formula  space group  case  theory  remark  result
As2Te5  C2/m  -  rVV10  -  lowest optical phonon at the zone centre (negative if imaginary) 32.74 cm⁻¹
Ca2Rh2In  P4/mbm  -  r²SCAN  -  bulk modulus 79 GPa
Ir2GeSi  P2_1/m  -  r²SCAN  -  states at the Fermi level per eV per atom of its element (Ir 5d) 0.62; states at the Fermi level per eV per atom of its element (Ge 4s) 0.064; states at the Fermi level per eV per atom of its element (Ge 4p) 0.32; states at the Fermi level per eV per atom of its element (Si 3p) 0.25
Sn3Ge4C  P3m1  pressure: 1.5 GPa  r²SCAN  -  lowest optical phonon at the zone centre (negative if imaginary) 31.51 cm⁻¹
cubic silicon nitride  -  native N interstitial (N(i))  r2SCAN with HSE06 band edges  further charges may be stable  emission width at 300 K (hole capture at charge -1) 0.73 eV
CaZnGe  P-6m2  -  r2SCAN + spin-orbit coupling  The undoped crystal's own electrons and holes change the coefficient by 10 μV/K or more up to 10²¹ per cm³ at 300 K, up to 10²¹ at 600 K and up to 10²¹ at 900 K, and the second set's often at heavier doping and lower temperature too. Those values, of which some even have their sign reversed, hang on the overlap, and on giving electrons and holes the same relaxation time. r2SCAN can close a real gap. HSE06 gives these bands no gap  undoped Seebeck coefficient (300 K) -10 μV/K; undoped Seebeck coefficient (600 K) -7 μV/K; undoped Seebeck coefficient (900 K) 3 μV/K
Mg2BeSe3  Cc  on the lattice of Mg2BeS3  HSE06  -  lowest optical phonon at the zone centre (negative if imaginary) 49.61 cm⁻¹
Ca4Zn3In  I4/mmm  -  r²SCAN  -  bulk modulus 37 GPa
crystalline HfTi in contact with a-Al2O3, interfacial oxygen 2 nm⁻²  -  -  r²SCAN  a learned potential made the glass  work function of the parted electrode 4.025 eV; unrelaxed work of separation 3.280 J/m²
vertical W0.75Mo0.25Se2/MoSSe heterostructure of monolayers  -  -  r2SCAN+rVV10  -  binding energy 17.5 meV/Å²; spacing 3.54 Å; interface dipole 0.00800 eV
tellurium trioxide  Pnma  -  r²SCAN  -  elastic constant (C11) 283 GPa; elastic constant (C12) -16.1 GPa; elastic constant (C13) 119 GPa; elastic constant (C22) 464 GPa; elastic constant (C23) -48.6 GPa; elastic constant (C33) 223 GPa
Li2ThSnSe4  P2/m  -  optB88-vdW  -  volume 25.0 Å³ per atom
Ge4S2SeTe  R3m  -  LDA  doubtful: it includes the strain energy of another functional's geometry  energy of formation -0.24 eV per atom
NiRh  C2/m  -  r²SCAN  -  unscreened plasma energy of free electrons 6.01 eV; least unscreened plasma energy over polarisations 4.97 eV; lowest plasmon 23.88 eV; plasmonic quality −ε1/ε2 at 633 nm 0.64; sunlight absorbed by an opaque piece 25 %; daylight through a 10 nm film 14 %
silicon  -  Au-N pair (AuSi–NSi)  HSE06  shallow levels aren't counted  highest stable charge 1 e; lowest stable charge -1 e
KBaGdWO6  F-43m  -  r²SCAN  -  field gradient Vzz (K) 0.00 ×10²¹ V/m²; field gradient Vzz (Ba) 0.00 ×10²¹ V/m²; field gradient Vzz (Gd) 0.00 ×10²¹ V/m²; field gradient Vzz (W) 0.00 ×10²¹ V/m²; field gradient Vzz (O) -1.31 ×10²¹ V/m²; field gradient's asymmetry (O) 0.28
CsKCo2Cl8  P-1  -  r2SCAN+U+rVV10  -  mean electron mass 43.00 electron masses
MgInAsSe  R3m  -  GGA-PBEsol  -  energy of formation -0.65 eV per atom
HgZnS2  Cm  electrons  HSE06 + spin-orbit coupling  -  Seebeck coefficient at 300 K (doping 1e+18 per cm³) -249 μV/K; Seebeck coefficient at 300 K (doping 1e+19 per cm³) -92 μV/K; Seebeck coefficient at 300 K (doping 1e+20 per cm³) -25 μV/K
La4BiCl5  C2/m  -  r2SCAN+rVV10  -  nearest neighbours (La–Cl) 2.90 Å; nearest neighbours (La–Bi) 3.16 Å
TaVO4  C2/m  -  r2SCAN+U  -  mean phonon frequency (Ta) 190 cm-1; mean phonon frequency (V) 298 cm-1; mean phonon frequency (O) 455 cm-1
film of cubic BeS(111)B on trigonal La2O3(0001), fit 2  -  -  r2SCAN+rVV10  -  work of separation 1.40 J/m²; shortest distance across 1.48 Å; interface dipole 1.15 eV
Th2AlH4  I4/mcm  electrons in the conduction band  HSE06 + spin-orbit coupling  -  Seebeck coefficient at 900 K (doping 1e+18 per cm³) 7 μV/K; Seebeck coefficient at 900 K (doping 1e+19 per cm³) 7 μV/K; Seebeck coefficient at 900 K (doping 1e+20 per cm³) 7 μV/K; Seebeck coefficient at 900 K (doping 1e+21 per cm³) 4 μV/K
Ba2SrSeO6  Fm-3m  interstitial H (H(i))  DD-RSH-CAM  -  transition level above valence band (+1/-1) 4.35 eV; transition level below conduction band (+1/-1) 1.90 eV